Computed values

F₆LiRbZr (space group P312) / DFT (LDA) / unit cell volume 143.3 Å³ / number of formula units Z 1
Ba7Te5Se (space group Cmcm) / r²SCAN+rVV10 / volume of the conventional unit cell 2250 Å³ / number of atoms in the cell 52
BeGeNa₂S₄ (space group I-4) / DFT (LDA) / unit-cell volume (Z = 2) 313.0 Å³
As₃GaIn₂ (space group Cc) / DFT-PBE / conventional cell volume 662.0 Å³ / number of formula units Z 4 / volume per atom 27.58 Å³
BaN₄Sn₂Sr (space group I-4) / DFT-HSE06 / unit cell volume 283.9 Å³ / number of formula units Z 2
Cu3AuS2 (space group R32) / DFT-r2SCAN / unit-cell volume (hexagonal axes) 339.8 Å³ / number of formula units Z 3
wolframite-type MnMoO₄ / r²SCAN+U / volume of the conventional unit cell 137.3 Å³ / number of formula units Z 2
S₇Sb₈Se₅ (space group Pm) / PBE+D3(BJ) / cell volume V 493.9 Å³ / number of formula units Z 1
Cu (space group Fm-3m) / optB86b-vdW / volume of the conventional unit cell 46.62 Å³ / number of atoms in the cell 4
Hf2ZrAl (space group Pmm2) / SevenNet-0 (machine-learned potential) / volume of the unit cell (4 atoms) 84.15 Å³
Ag₂I₃K (space group Cmcm) / DFT-PBEsol / cell volume 865.2 Å³ / number of formula units Z 4 / volume per atom 36.05 Å³
AgCuIn₂ (space group Amm2) / PET-OMat-S (machine-learned potential) / volume of the unit cell 160.4 Å³ / number of formula units Z 2